Simulation summary

Q: What does r2SCAN give for tristrontium silicate in P4/ncc?
A: The electron polaron coupling constant α is 2.46, the Eb (electron polaron) is 139 meV, the polaron-renormalized electron effective mass is 0.69 mₑ and the average energy of the polar longitudinal-optic modes is 55 meV.

Q: What does r2SCAN give for MgZnSeS in P3m1?
A: The electron polaron coupling constant α is 0.687, the Eb (electron polaron) is 27 meV, the polaron-renormalized electron effective mass is 0.23 mₑ, the hole–LO-phonon Fröhlich coupling αh is 1.71, the hole polaron stabilization energy is 69 meV and the hole-polaron mass m_pol is 2.2 mₑ.

Task: estimate the r2SCAN result for β-lithium arsenate.
Answer: electron polaron coupling constant α 1.90, Eb (electron polaron) 168 meV, polaron-renormalized electron effective mass 0.85 mₑ, hole–LO-phonon Fröhlich coupling αh 4.58, hole polaron stabilization energy 424 meV and hole-polaron mass m_pol 11 mₑ

Q: What does r2SCAN give for Ba2LaNbO6 in C2/m?
A: The electron polaron coupling constant α is 2.98, the Eb (electron polaron) is 203 meV, the polaron-renormalized electron effective mass is 1.9 mₑ and the average energy of the polar longitudinal-optic modes is 65 meV.

Task: estimate the r2SCAN result for cubic CdO2 in Pa-3.
Answer: electron polaron coupling constant α 4.79, Eb (electron polaron) 223 meV, hole–LO-phonon Fröhlich coupling αh 3.05, hole polaron stabilization energy 138 meV and average energy of the polar longitudinal-optic modes 43 meV

Task: estimate the r2SCAN result for MgZr2O5 in Cmcm.
Answer: electron polaron coupling constant α 3.56, Eb (electron polaron) 306 meV, polaron-renormalized electron effective mass 4.9 mₑ, hole–LO-phonon Fröhlich coupling αh 3.95, hole polaron stabilization energy 350 meV and average energy of the polar longitudinal-optic modes 82 meV

Q: What does r2SCAN give for Ba8Bi4O17 in P1?
A: The electron polaron coupling constant α is 2.91, the Eb (electron polaron) is 132 meV, the hole–LO-phonon Fröhlich coupling αh is 3.28, the hole polaron stabilization energy is 150 meV and the average energy of the polar longitudinal-optic modes is 44 meV.

Q: What does r2SCAN+rVV10 and r2SCAN give for CsHoSiS4 in P212121?
A: The electron polaron coupling constant α is 4.29, the Eb (electron polaron) is 111 meV, the hole–LO-phonon Fröhlich coupling αh is 4.41, the hole polaron stabilization energy is 115 meV and the average energy of the polar longitudinal-optic modes is 25 meV.

Task: estimate the r2SCAN result for Ag3(SO4)F in P-43m.
Answer: electron polaron coupling constant α 2.32, Eb (electron polaron) 92 meV, polaron-renormalized electron effective mass 0.68 mₑ, hole–LO-phonon Fröhlich coupling αh 4.18, hole polaron stabilization energy 170 meV and hole-polaron mass m_pol 3.8 mₑ

Q: What does r2SCAN give for high-barium disilicate?
A: The electron polaron coupling constant α is 3.48, the Eb (electron polaron) is 162 meV, the polaron-renormalized electron effective mass is 1.0 mₑ, the hole–LO-phonon Fröhlich coupling αh is 12.0 and the average energy of the polar longitudinal-optic modes is 44 meV.

Task: estimate the r2SCAN result for magnesium sulfide in R3m.
Answer: electron polaron coupling constant α 0.900, Eb (electron polaron) 49 meV, polaron-renormalized electron effective mass 0.33 mₑ, hole–LO-phonon Fröhlich coupling αh 2.23, hole polaron stabilization energy 123 meV and hole-polaron mass m_pol 2.8 mₑ

Q: What does r2SCAN give for indium β-alumina (InAl11O17)?
A: The electron polaron coupling constant α is 6.96, the hole–LO-phonon Fröhlich coupling αh is 11.6 and the average energy of the polar longitudinal-optic modes is 53 meV.

Task: estimate the r2SCAN+rVV10 and r2SCAN result for 2H-MoSe2 in P63/mmc.
Answer: electron polaron coupling constant α 0.026, Eb (electron polaron) 0.94 meV, polaron-renormalized electron effective mass 0.59 mₑ, hole–LO-phonon Fröhlich coupling αh 0.032, hole polaron stabilization energy 1.2 meV and hole-polaron mass m_pol 0.93 mₑ

Task: estimate the r2SCAN+rVV10 and r2SCAN result for magnesium triflate in R-3.
Answer: electron polaron coupling constant α 2.52, Eb (electron polaron) 189 meV, polaron-renormalized electron effective mass 1.8 mₑ, hole–LO-phonon Fröhlich coupling αh 10.2 and average energy of the polar longitudinal-optic modes 72 meV

Task: estimate the r2SCAN result for Ba2ZrSnO6 in Fm-3m.
Answer: electron polaron coupling constant α 1.95, Eb (electron polaron) 128 meV, polaron-renormalized electron effective mass 0.67 mₑ, hole–LO-phonon Fröhlich coupling αh 3.91, hole polaron stabilization energy 264 meV and hole-polaron mass m_pol 5.0 mₑ

Q: What does r2SCAN give for huntite-type dysprosium aluminum borate?
A: The electron polaron coupling constant α is 5.89 and the average energy of the polar longitudinal-optic modes is 69 meV.

Q: What does r2SCAN give for CdGeAsP in Cc?
A: The electron polaron coupling constant α is 0.069, the Eb (electron polaron) is 2.2 meV, the polaron-renormalized electron effective mass is 0.060 mₑ, the hole–LO-phonon Fröhlich coupling αh is 0.128, the hole polaron stabilization energy is 4.0 meV and the average energy of the polar longitudinal-optic modes is 32 meV.

Task: estimate the r2SCAN result for beta-sodium aluminate.
Answer: electron polaron coupling constant α 2.09, Eb (electron polaron) 151 meV, polaron-renormalized electron effective mass 0.65 mₑ, hole–LO-phonon Fröhlich coupling αh 6.69 and average energy of the polar longitudinal-optic modes 70 meV

Task: estimate the r2SCAN result for Bi2GeO5 in Cm.
Answer: electron polaron coupling constant α 2.14, Eb (electron polaron) 109 meV, polaron-renormalized electron effective mass 0.83 mₑ, hole–LO-phonon Fröhlich coupling αh 4.95, hole polaron stabilization energy 261 meV and average energy of the polar longitudinal-optic modes 49 meV

Task: estimate the r2SCAN result for Zn5Se4S in P3m1.
Answer: electron polaron coupling constant α 0.424, Eb (electron polaron) 14 meV, polaron-renormalized electron effective mass 0.16 mₑ, hole–LO-phonon Fröhlich coupling αh 1.25 and hole polaron stabilization energy 42 meV

Task: estimate the r2SCAN+rVV10 and r2SCAN result for Pb7SnTe8 in Fm-3m.
Answer: electron polaron coupling constant α 0.458, Eb (electron polaron) 6.5 meV, polaron-renormalized electron effective mass 0.16 mₑ, hole–LO-phonon Fröhlich coupling αh 0.318, hole polaron stabilization energy 4.5 meV and hole-polaron mass m_pol 0.076 mₑ

Q: What does r2SCAN give for 2H-LiNbS2?
A: The electron polaron coupling constant α is 0.289, the Eb (electron polaron) is 13 meV, the polaron-renormalized electron effective mass is 0.63 mₑ, the hole–LO-phonon Fröhlich coupling αh is 0.294, the hole polaron stabilization energy is 13 meV and the hole-polaron mass m_pol is 0.60 mₑ.

Task: estimate the r2SCAN result for Na2NiH6 in Fm-3m.
Answer: electron polaron coupling constant α 2.39, Eb (electron polaron) 101 meV, polaron-renormalized electron effective mass 0.85 mₑ, hole–LO-phonon Fröhlich coupling αh 4.28 and hole polaron stabilization energy 186 meV

Task: estimate the r2SCAN result for NaYMgWO6 in P21.
Answer: electron polaron coupling constant α 4.56, Eb (electron polaron) 364 meV and average energy of the polar longitudinal-optic modes 75 meV